| Compound | Space group | System | experiment | Theory | Remark | Result |
|---|---|---|---|---|---|---|
| BePbN2 | I-42d | - | - | MACE-MPA-0 (machine-learned potential) | - | Hill shear modulus 70.43 GPa; E_Hill 183.7 GPa; c11 230.7 GPa; c12 127.1 GPa; c13 123.1 GPa; c33 200.9 GPa |
| monoclinic SnPt3S4Se4 | #8 | two-dimensional crystal, number of layers: 1 | - | rVV10 | - | cleavage energy 0.42 J m-2 |
| rhombohedral KIrS2 | #160 | +3% strain applied along the [0001] axis | - | hybrid DFT (HSE06) | - | mean atomic volume 20.5 Å^3/atom |
| monoclinic Na3TmBr6 | #5 | - | - | hybrid DFT (HSE06) | 4f levels left out | computed lowest direct bandgap 5.86 eV |
| tetragonal YHf2Co2 | #139 | - | - | DFT (r2SCAN) | - | 4d-projected local density of states at the Fermi level per eV per yttrium atom 0.55; 5d-projected local density of states at the Fermi level per eV per hafnium atom 0.53; 3d-projected local density of states at the Fermi level per eV per cobalt atom 0.37 |
| monoclinic Ca2SbO2Se2 | #12 | - | - | DFT (r2SCAN) | - | CIELAB lightness 60; colour parameter a* -6; yellowness (b*) 5; C* (CIELAB color) 8 |
| V2NiPd6 | Fmmm | - | - | DFT (r2SCAN) | metallic, and in good metals electrons carry most of the heat | B/G ratio 2.47; longitudinal sound velocity v_L 5.18 km s⁻¹; sound velocity v_T (shear mode) 2.66 km s⁻¹; average sound speed v_avg 2.98 km s⁻¹; Debye temperature θ_D 367 K; κ_ph,min 1.0 W/mK |
| monoclinic Al2PuCl8 | #15 | - | - | r2SCAN+rVV10 | - | E(VB) − E(VB−1) in the spin channel of the valence-band maximum 0.00 eV |
| hexagonal VSe | #194 | (10-10) biaxial strain, ε = +1.2% | - | v2-sregTM | not the ground state | magnetization M 1.45 μB per atom |
| monoclinic KSb2O4(PO4) | #15 | - | - | DFT (r2SCAN) | - | ΔE_hull 0.0 meV/atom; cohesive energy 4.60 eV/atom; density 4.46 g/cm3; ΔH_f (incl. SOC) -1.920 eV/atom |
| Sr2HgUS5 | Cmc21 | - | - | r2SCAN+rVV10 | - | magnetization M 0.22 μB per atom |
| hcp Zn | #194 | - | highest zone-centre phonon 4.57 THz (hcp, 80 K, Γ3+ mode) | r2SCAN+D3 | without LO-TO splitting | highest optical phonon frequency at Γ 169 cm^-1 |
| tetragonal ZrGeSb | #129 | - | - | DFT (r2SCAN) | - | density 7.46 g/cm3; energy above the convex hull of competing phases 2 meV/atom; cohesive energy 4.69 eV/atom; DOS at E_F 0.32 per eV per atom |
| monoclinic Cs2LuP2S7 | #5 | - | - | r2SCAN+rVV10 | - | mean atomic volume 26.5 Å^3/atom |
| tetragonal Cs2MnSnO4 | #82 | - | - | r2SCAN+U | - | modulus of the Mn atomic spin moment with SO coupling 4.04 μB |
| Rb2AsPSe6 | Imm2 | - | - | MS2 | doubtful: the cell and its end members may not have kept one structure | ΔH_mix relative to RbPSe3 (Immm) and RbAsSe3 (Immm) 0.818 meV/atom |
| crystalline NbVN2 on amorphous ZrO2 with 2 O/nm² between them | - | - | - | r2SCAN with HSE06 band edges | a learned potential made the glass; doubtful | Schottky barrier Φ_p 3.576 eV |
| monoclinic NaCuO2 | #14 | (121) face | - | r2SCAN+U+rVV10 | - | surface energy per unit area 1.09 J m-2 |
| rhombohedral Zn2In2S5 | #160 | - | band gap 2.7 eV (IIIa, 300 K, direct, E perpendicular to c, absorption) | r2SCAN+rVV10 | - | computed E_gap 0.37 eV |
| monoclinic BaBiO3 | #12 | - | - | DFT (r2SCAN) | - | ΔH_f -1.95 eV/atom |
| BaAg3F6 | Cmmm | - | - | DFT (r2SCAN) | - | per-atom electron population of the occupied Ag(4d) states 9.7; mean energy of the filled silver 4d states measured from the valence band edge -1.92 eV; per-atom electron population of the occupied Ba(5p) states 5.9; mean energy of the filled barium 5p states measured from the valence band edge -10.87 eV; per-atom electron population of the occupied F(2p) states 5.7; mean energy of the filled fluorine 2p states measured from the valence band edge -3.94 eV |
| In3Al2AsSb4 | R3m | +2% biaxial strain in the (10-10) plane | - | SevenNet-0 (machine-learned potential) | - | mean atomic volume 33.1 Å^3/atom |
| monoclinic MgInF5 | #15 | - | - | DFT (r2SCAN) | - | bulk modulus B_0 94 GPa |
| β-Si3N4 | - | silicon–titanium defect pair (Si(N)–Ti(Si)) | - | hybrid DFT (HSE06) | - | (0/2-) level relative to the valence band maximum 4.02 eV; (0/2-) level's depth below the conduction band minimum 1.75 eV |
| hexagonal PtAgZn6 | #187 | - | - | PET-OMAD-S (machine-learned potential) | - | minimum optical phonon frequency ω_min at the Γ point (imaginary modes negative) 80.18 cm^-1 |
| hexagonal La2PtPdP2 | #187 | - | - | PET-OMat-S (machine-learned potential) | - | c44 37.70 GPa; Poisson's ratio (Hill) 0.326; longitudinal wave speed c_L in a polycrystal 4.412 km s⁻¹; shear sound speed (polycrystalline) 2.242 km s⁻¹; Debye temperature derived from elastic moduli 270.1 K |
| Nb0.25Zr0.75O2 | #14 | random solid solution | - | DFT (r2SCAN) | - | enthalpy of mixing 17.1 meV/atom; symmetric Margules parameter W 0.273 eV per shared site; density 5.89 g/cm3; relative volume deviation from Vegard's law 0.5 % |
| rhombohedral LaRh2Ir | #166 | - | - | DFT (r2SCAN) | - | computed E_gap 0.00 eV |
| orthorhombic Cu(PF6)F | #74 | - | - | DFT (r2SCAN) | - | averaged Cu self-IFC 223 N/m; averaged P self-IFC 851 N/m; averaged F self-IFC 219 N/m |
| orthorhombic ThPa2Fe | #63 | - | - | DFT (r2SCAN) | - | average volume of thorium atoms by Bader partitioning 25.3 Å^3; average volume of protactinium atoms by Bader partitioning 25.4 Å^3; average volume of iron atoms by Bader partitioning 16.1 Å^3 |
| tetragonal Ni4BP | #123 | - | - | DFT (r2SCAN) | - | average volume of nickel atoms by Bader partitioning 10.5 Å^3; average volume of boron atoms by Bader partitioning 8.1 Å^3; average volume of phosphorus atoms by Bader partitioning 12.8 Å^3 |
| orthorhombic Zn3MoN4 | #61 | - | - | DFT (r2SCAN) | - | magnetization M 0.00 μB per atom |